Computed values

| crystal | space group | theory | net moment [μB/formula unit] |
|---|---|---|---|
| Zr₂InCuS₆ | P1̄ | r2SCAN+rVV10 | 0.00 |
| LaCo2Cu | R3m | r²SCAN | 0.00 |